## monoclinic MgCd2ZnSSe3 in Pm, no. 6
optB88-vdW results
unit cell volume (8 atoms): 210.0 Å³